First-principles data

| Formula | Symmetry | System | Method | Result |
|---|---|---|---|---|
| BGaAl₂N₄ | I4̄ | - | DFT-PBEsol | lowest zone-center optical phonon frequency (negative if imaginary) 282.1 cm-1; ⟨ε∞⟩ 5.126; lattice thermal conductivity (κxx + κyy + κzz)/3 at room temperature 70.67 W m⁻¹ K⁻¹; 300 K lattice thermal conductivity (LTC) transverse to the c axis 73.30 W m⁻¹ K⁻¹; lattice thermal conductivity parallel to c (300 K) 65.42 W m⁻¹ K⁻¹; average κL at room temperature (isotopically pure) 75.08 W m⁻¹ K⁻¹ |
| ScZr | P6̄m2 | - | DFT (r2SCAN) | volumetric mass density 4.72 g cm⁻³; formation energy with respect to competing phases 33 meV atom⁻¹; energy of cohesion 4.83 eV per atom; DOS(EF) 1.26 per eV per atom |
| SrHfF₆ | Fm3̄m | start: r²SCAN | G0W0@r2SCAN | lowest direct r2SCAN+G0W0 bandgap 11.73 eV; lowest direct bandgap relative to the fundamental bandgap (one-shot GW from r2SCAN) 0.00 eV |
| CsLi₃Hg₂S₄ | Cmme | - | r2SCAN+rVV10 | average volume per atom 24.3 Å3/atom |